First-principles data

Compound & Symmetry & Case & Method & Result & experiment \\
\hline
LiV2F7 & Immm & - & r2SCAN+rVV10 & volumetric mass density 3.94 g/cm³; decomposition energy ΔE_d (compound minus competing phases) 146 meV atom⁻¹; atomisation energy per atom 4.92 eV atom⁻¹ & - \\
ZnBeTe2 & I-42d & - & r2SCAN, averaged at 300 K & mean hole effective mass m_h* 0.477 m_e & - \\
NaCl-type BaS & - & +1% biaxial strain in the (001) plane, other dimensions held & HSE06 & calculated energy gap 3.10 eV & unstrained BaS (Fm-3m): band gap 3.78 eV \\
ThClF3 & Pnma & - & r2SCAN+rVV10 & volumetric mass density 6.64 g/cm³; atomisation energy per atom 6.08 eV atom⁻¹ & - \\